titanium trialuminide (TiAl3) [P63/mmc]
functional: r2SCAN
wavenumber of the lowest-lying optical phonon at the Brillouin zone centre (negative if imaginary): 155.3 cm^-1
directionally averaged linear coefficient of thermal expansion (CTE) at 300 K: 10.98 10⁻⁶/K
linear thermal expansion coefficient perpendicular to the c axis at 300 K: 11.63 10⁻⁶/K
c-axis coefficient of thermal expansion (CTE) at 300 K: 9.694 10⁻⁶/K
Grüneisen constant γ at 300 K: 1.571
C_p at 300 K: 90.44 J/(mol K)
measured: TiAl3 (I4/mmm): linear thermal expansion coefficient = 13.5 10⁻⁶/K, linear thermal expansion coefficient = 14 10⁻⁶/K; TiAl3 (I4/mmm): linear thermal expansion coefficient = 10.65 10⁻⁶/K (293 to 1143 K), heat capacity = 98.38 J/(mol K) (298 K)

InAl2As3 [Imm2]
functional: PET-OMAD-S (machine-learned potential)
wavenumber of the lowest-lying optical phonon at the Brillouin zone centre (negative if imaginary): 59.87 cm^-1
directionally averaged linear coefficient of thermal expansion (CTE) at 300 K: 4.311 10⁻⁶/K
Grüneisen constant γ at 300 K: 0.522
C_p at 300 K: 136.74 J/(mol K)
third-law entropy at 298.15 K: 193.26 J/(mol K)

cadmium tin diarsenide (CdSnAs2) [P-4m2]
functional: r2SCAN
wavenumber of the lowest-lying optical phonon at the Brillouin zone centre (negative if imaginary): 44.76 cm^-1
directionally averaged linear coefficient of thermal expansion (CTE) at 300 K: 5.591 10⁻⁶/K
Grüneisen constant γ at 300 K: 0.666
C_p at 300 K: 95.60 J/(mol K)
third-law entropy at 298.15 K: 158.36 J/(mol K)
measured: CdSnAs2 (I-42d): linear thermal expansion coefficient = 4.7 10⁻⁶/K (300 K), heat capacity = 97.6 J/(mol K), standard entropy = 173.3 J/(mol K)

TaMoCo2 [Cmmm]
functional: PET-OMAD-S (machine-learned potential)
wavenumber of the lowest-lying optical phonon at the Brillouin zone centre (negative if imaginary): 66.59 cm^-1
directionally averaged linear coefficient of thermal expansion (CTE) at 300 K: 8.176 10⁻⁶/K
Grüneisen constant γ at 300 K: 2.022
C_p at 300 K: 95.36 J/(mol K)
third-law entropy at 298.15 K: 129.72 J/(mol K)

β-WB [Cmcm]
functional: r2SCAN
wavenumber of the lowest-lying optical phonon at the Brillouin zone centre (negative if imaginary): 158.6 cm^-1
directionally averaged linear coefficient of thermal expansion (CTE) at 300 K: 5.534 10⁻⁶/K
Grüneisen constant γ at 300 K: 1.961
C_p at 300 K: 38.42 J/(mol K)
third-law entropy at 298.15 K: 41.40 J/(mol K)
measured: WB (I41/amd): linear thermal expansion coefficient = 6.9 10⁻⁶/K (ceramic), heat capacity = 33.52 J/(mol K) (298.16 K); WB (tetragonal, I41/amd): standard entropy = 33.1 J/(mol K) (298 K)

W2IrRu [P4/mmm]
functional: PET-OMAD-S (machine-learned potential)
wavenumber of the lowest-lying optical phonon at the Brillouin zone centre (negative if imaginary): 106.9 cm^-1
directionally averaged linear coefficient of thermal expansion (CTE) at 300 K: 7.371 10⁻⁶/K
Grüneisen constant γ at 300 K: 2.630
C_p at 300 K: 97.36 J/(mol K)
third-law entropy at 298.15 K: 144.32 J/(mol K)

Zr2S [P-3m1]
functional: r2SCAN
wavenumber of the lowest-lying optical phonon at the Brillouin zone centre (negative if imaginary): 125.0 cm^-1
directionally averaged linear coefficient of thermal expansion (CTE) at 300 K: 6.767 10⁻⁶/K
linear thermal expansion coefficient perpendicular to the c axis at 300 K: 3.985 10⁻⁶/K
c-axis coefficient of thermal expansion (CTE) at 300 K: 12.33 10⁻⁶/K
Grüneisen constant γ at 300 K: 1.371
C_p at 300 K: 69.48 J/(mol K)

PbSi4C5 [I-4]
functional: PET-OMAD-S (machine-learned potential)
wavenumber of the lowest-lying optical phonon at the Brillouin zone centre (negative if imaginary): 173.0 cm^-1
directionally averaged linear coefficient of thermal expansion (CTE) at 300 K: 3.372 10⁻⁶/K
Grüneisen constant γ at 300 K: 0.870
C_p at 300 K: 151.9 J/(mol K)
third-law entropy at 298.15 K: 120.6 J/(mol K)

Rb2Te5 [C2/m]
functional: PBEsol
wavenumber of the lowest-lying optical phonon at the Brillouin zone centre (negative if imaginary): 42.21 cm^-1
directionally averaged linear coefficient of thermal expansion (CTE) at 300 K: 26.51 10⁻⁶/K
Grüneisen constant γ at 300 K: 1.371
C_p at 300 K: 178.01 J/(mol K)
third-law entropy at 298.15 K: 368.34 J/(mol K)

BSi2Sb [I-42d]
functional: PBEsol
wavenumber of the lowest-lying optical phonon at the Brillouin zone centre (negative if imaginary): 103.1 cm^-1
directionally averaged linear coefficient of thermal expansion (CTE) at 300 K: 3.438 10⁻⁶/K
Grüneisen constant γ at 300 K: 0.562
C_p at 300 K: 78.40 J/(mol K)
third-law entropy at 298.15 K: 84.88 J/(mol K)

SrIn2P2 [R-3m]
functional: PET-OMAD-S (machine-learned potential)
wavenumber of the lowest-lying optical phonon at the Brillouin zone centre (negative if imaginary): 64.96 cm^-1
directionally averaged linear coefficient of thermal expansion (CTE) at 300 K: 10.87 10⁻⁶/K
linear thermal expansion coefficient perpendicular to the c axis at 300 K: 13.37 10⁻⁶/K
c-axis coefficient of thermal expansion (CTE) at 300 K: 5.870 10⁻⁶/K
Grüneisen constant γ at 300 K: 1.161
C_p at 300 K: 118.05 J/(mol K)

Mg2CuGaSe4 [I-42m]
functional: r2SCAN
wavenumber of the lowest-lying optical phonon at the Brillouin zone centre (negative if imaginary): 66.97 cm^-1
directionally averaged linear coefficient of thermal expansion (CTE) at 300 K: 7.173 10⁻⁶/K
Grüneisen constant γ at 300 K: 0.778
C_p at 300 K: 186.96 J/(mol K)
third-law entropy at 298.15 K: 276.64 J/(mol K)

BaCa3Pd [Pm-3m]
functional: r2SCAN
wavenumber of the lowest-lying optical phonon at the Brillouin zone centre (negative if imaginary): 44.02 cm^-1
directionally averaged linear coefficient of thermal expansion (CTE) at 300 K: 13.80 10⁻⁶/K
Grüneisen constant γ at 300 K: 0.928
C_p at 300 K: 126.05 J/(mol K)
third-law entropy at 298.15 K: 230.50 J/(mol K)

WTi2Si6 [C222]
functional: PBEsol
wavenumber of the lowest-lying optical phonon at the Brillouin zone centre (negative if imaginary): 123.0 cm^-1
directionally averaged linear coefficient of thermal expansion (CTE) at 300 K: 7.582 10⁻⁶/K
Grüneisen constant γ at 300 K: 1.554
C_p at 300 K: 194.76 J/(mol K)
third-law entropy at 298.15 K: 185.49 J/(mol K)

Ba3InO [Pm-3m]
functional: r2SCAN
wavenumber of the lowest-lying optical phonon at the Brillouin zone centre (negative if imaginary): 39.83 cm^-1
directionally averaged linear coefficient of thermal expansion (CTE) at 300 K: 17.06 10⁻⁶/K
Grüneisen constant γ at 300 K: 1.460
C_p at 300 K: 127.00 J/(mol K)
third-law entropy at 298.15 K: 249.15 J/(mol K)

MgCd3O4 [P-43m]
functional: PBEsol
wavenumber of the lowest-lying optical phonon at the Brillouin zone centre (negative if imaginary): 78.75 cm^-1
directionally averaged linear coefficient of thermal expansion (CTE) at 300 K: 2.052 10⁻⁶/K
Grüneisen constant γ at 300 K: 0.296
C_p at 300 K: 164.88 J/(mol K)
third-law entropy at 298.15 K: 207.36 J/(mol K)